Calculated properties

formula & symmetry & theory & result \\
\hline
Y4ScN4F2 & P-3m1, no. 164 & r²SCAN+rVV10 & unit cell volume 150.6 Å³; number of atoms in the cell 11; volume per atom 13.69 Å³ \\
LiNbFeSn & F-43m, no. 216 & SevenNet-l3i5+D3(BJ) (machine-learned potential) & unit cell volume (16 atoms) 236.7 Å³ \\
In & I4/mmm & PET-MAD-S 1.6 (machine-learned potential) & unit cell volume 52.03 Å³; number of atoms in the cell 2 \\
B1 PbS & - & PBE & unit cell volume (8 atoms) 216.0 Å³ \\
InGaSb2Se2 & Pm, no. 6 & r²SCAN+D3(BJ) & volume of the unit cell 188.1 Å³; number of formula units Z 1 \\
CdAl2Se4 & I-42m & PET-OMAD-S (machine-learned potential) & volume of the unit cell (14 atoms) 349.1 Å³ \\
CdHgSeTe & P3m1, no. 156 & r2SCAN & unit cell volume 129.7 Å³; number of formula units Z 1; volume per atom 32.42 Å³ \\
Sr2La2CoFeO8 & Pm, no. 6 & r²SCAN+U & unit-cell volume 187.0 Å³; number of atoms in the cell 14 \\
Ti3S2Se2Te2 & P3m1, no. 156 & LDA & volume of the conventional unit cell 187.4 Å³; number of atoms in the cell 9 \\
α-Ga2O3 & R-3c & SevenNet-0 (machine-learned potential) & unit cell volume (hexagonal axes, Z = 6) 301.6 Å³ \\
K3Mn2Cl9 & C2/c, no. 15 & r²SCAN+U+rVV10 & cell volume V (56 atoms) 1432 Å³; volume per atom 25.58 Å³ \\
TiAu2Al & P4/mmm, no. 123 & r2SCAN & volume of the conventional unit cell 65.87 Å³; number of atoms in the cell 4 \\
BaSrZnMoO6 & F-43m, no. 216 & PBEsol & unit cell volume 508.6 Å³; number of formula units Z 4 \\
SrTa2H7 & Fd-3m, no. 227 & r2SCAN & volume of the unit cell (80 atoms) 737.6 Å³ \\
Zr4PdHg & P4/mmm, no. 123 & TM & unit cell volume (Z = 1) 125.5 Å³ \\
NaGeNbO5 & Cc & r²SCAN+rVV10 & volume of the conventional unit cell 406.7 Å³; number of atoms in the cell 32 \\